First-principles data

Formula & Symmetry & Functional & Remark & Highest Γ-point phonon frequency [1/cm] \\
\hline
Au2SiSb & R-3m & PET-OMAD-S (machine-learned potential) & without LO-TO splitting & 252 \\